Calculated properties

| formula | symmetry | case | method | phase-matched effective d at 1064 nm in the best direction [pm/V] | phase-matched d²/n³ at 1064 nm [pm²/V²] | powder's d at 1064 nm [pm/V] | largest d for like polarisations at 1064 nm [pm/V] |
|---|---|---|---|---|---|---|---|
| Rb2LiNbO4 | Cmc2_1, No. 36 | wavelength: 1064 | at 1064 nm, r2SCAN carried to HSE06's gap by Miller's rule | 0.18 | 0.01 | 1.15 | 1.84 |
| NaZn2AlO4 | I-42m, No. 121 | wavelength: 1064 | at 1064 nm, r2SCAN carried to HSE06's gap by Miller's rule | 0.00 | 0.00 | 1.22 | 1.67 |